First-principles data

r²SCAN+rVV10 predicts that cubic MgAg(100)/W(100) (Pm-3n) has an ideal work of separation of 3.20 J/m², a shortest interatomic distance across the interface of 2.74 Å and a ΔΦ (MgAg relative to W) of -0.967 eV.